Simulation summary

1. Cu2TiIn (P63/mmc): DFT-r2SCAN unscreened plasma frequency 3.02 eV, root-mean-square Fermi velocity 3.65 ×10⁵ m/s, λ × ρ0 20.4 ×10⁻¹⁶ Ω m², minimum plasma frequency 2.74 eV, ωp,max 3.52 eV, resistivity × MFP along the best axis 14.4 ×10⁻¹⁶ Ω m²
2. tetragonal Al2ZnCu4Fe (P4/mmm): DFT-r2SCAN unscreened plasma frequency 6.51 eV, root-mean-square Fermi velocity 9.57 ×10⁵ m/s, λ × ρ0 12.1 ×10⁻¹⁶ Ω m², minimum plasma frequency 5.91 eV, ωp,max 6.80 eV, resistivity × MFP along the best axis 10.9 ×10⁻¹⁶ Ω m²
3. SrMg2Cu9 (P63/mmc): DFT-r2SCAN unscreened plasma frequency 4.71 eV, root-mean-square Fermi velocity 5.96 ×10⁵ m/s, λ × ρ0 14.7 ×10⁻¹⁶ Ω m², minimum plasma frequency 3.68 eV, ωp,max 6.29 eV, resistivity × MFP along the best axis 9.38 ×10⁻¹⁶ Ω m²
4. hexagonal RuSc6Sb2 (P-62m): DFT-r2SCAN unscreened plasma frequency 1.71 eV, root-mean-square Fermi velocity 1.77 ×10⁵ m/s, λ × ρ0 33.7 ×10⁻¹⁶ Ω m², minimum plasma frequency 1.60 eV, ωp,max 1.90 eV, resistivity × MFP along the best axis 26.6 ×10⁻¹⁶ Ω m²
5. monoclinic Sn4InNi2Y4 (C2/m): DFT-r2SCAN unscreened plasma frequency 2.47 eV, root-mean-square Fermi velocity 3.67 ×10⁵ m/s, λ × ρ0 31.7 ×10⁻¹⁶ Ω m², minimum plasma frequency 1.95 eV, ωp,max 2.77 eV, resistivity × MFP along the best axis 27.4 ×10⁻¹⁶ Ω m²
6. Pt2RhGa (Fmmm): DFT-r2SCAN unscreened plasma frequency 3.45 eV, root-mean-square Fermi velocity 3.28 ×10⁵ m/s, λ × ρ0 15.1 ×10⁻¹⁶ Ω m², minimum plasma frequency 3.18 eV, ωp,max 3.82 eV, resistivity × MFP along the best axis 13.2 ×10⁻¹⁶ Ω m²
7. monoclinic Ni4Mn4GeSi3 (Pm): DFT-r2SCAN unscreened plasma frequency 2.99 eV, root-mean-square Fermi velocity 3.72 ×10⁵ m/s, λ × ρ0 25.9 ×10⁻¹⁶ Ω m², minimum plasma frequency 2.93 eV, ωp,max 3.10 eV, resistivity × MFP along the best axis 24.3 ×10⁻¹⁶ Ω m²
8. monoclinic Ir3Os3Cr2 (Pm): DFT-r2SCAN unscreened plasma frequency 3.70 eV, root-mean-square Fermi velocity 3.52 ×10⁵ m/s, λ × ρ0 14.3 ×10⁻¹⁶ Ω m², minimum plasma frequency 3.47 eV, ωp,max 3.97 eV, resistivity × MFP along the best axis 12.3 ×10⁻¹⁶ Ω m²
9. D022 Pd3V (I4/mmm): DFT-r2SCAN unscreened plasma frequency 4.20 eV, root-mean-square Fermi velocity 3.68 ×10⁵ m/s, λ × ρ0 10.9 ×10⁻¹⁶ Ω m², minimum plasma frequency 2.82 eV, ωp,max 4.74 eV, resistivity × MFP along the best axis 8.62 ×10⁻¹⁶ Ω m²
10. tetragonal SnIn14Zn (P4/mmm): DFT-r2SCAN unscreened plasma frequency 8.75 eV, root-mean-square Fermi velocity 13.2 ×10⁵ m/s, λ × ρ0 8.90 ×10⁻¹⁶ Ω m², minimum plasma frequency 8.13 eV, ωp,max 9.05 eV, resistivity × MFP along the best axis 8.35 ×10⁻¹⁶ Ω m²
11. orthorhombic AlGa3IrCa (Pmma): DFT-r2SCAN unscreened plasma frequency 3.87 eV, root-mean-square Fermi velocity 6.99 ×10⁵ m/s, λ × ρ0 24.2 ×10⁻¹⁶ Ω m², minimum plasma frequency 3.38 eV, ωp,max 4.60 eV, resistivity × MFP along the best axis 18.1 ×10⁻¹⁶ Ω m²
12. cubic La21Fe8C12Bi7 (Fm-3m): DFT-r2SCAN unscreened plasma frequency 0.76 eV, root-mean-square Fermi velocity 1.08 ×10⁵ m/s, λ × ρ0 99.3 ×10⁻¹⁶ Ω m²
13. orthorhombic Al2PuSi2 (Imma): DFT-r2SCAN unscreened plasma frequency 1.63 eV, root-mean-square Fermi velocity 2.32 ×10⁵ m/s, λ × ρ0 48.2 ×10⁻¹⁶ Ω m², minimum plasma frequency 0.67 eV, ωp,max 2.28 eV, resistivity × MFP along the best axis 27.7 ×10⁻¹⁶ Ω m²
14. tetragonal PtSmSi (I4_1md): DFT-r2SCAN unscreened plasma frequency 3.89 eV, root-mean-square Fermi velocity 4.43 ×10⁵ m/s, λ × ρ0 15.3 ×10⁻¹⁶ Ω m², minimum plasma frequency 3.62 eV, ωp,max 4.01 eV, resistivity × MFP along the best axis 13.8 ×10⁻¹⁶ Ω m²
15. rhombohedral WTi4C4N (R-3m): DFT-r2SCAN unscreened plasma frequency 4.77 eV, root-mean-square Fermi velocity 5.12 ×10⁵ m/s, λ × ρ0 12.0 ×10⁻¹⁶ Ω m², minimum plasma frequency 4.64 eV, ωp,max 4.84 eV, resistivity × MFP along the best axis 11.5 ×10⁻¹⁶ Ω m²
16. hexagonal GaTi2 (P6_3/mmc): DFT-r2SCAN unscreened plasma frequency 2.36 eV, root-mean-square Fermi velocity 2.22 ×10⁵ m/s, λ × ρ0 21.7 ×10⁻¹⁶ Ω m², minimum plasma frequency 1.77 eV, ωp,max 3.22 eV, resistivity × MFP along the best axis 12.6 ×10⁻¹⁶ Ω m²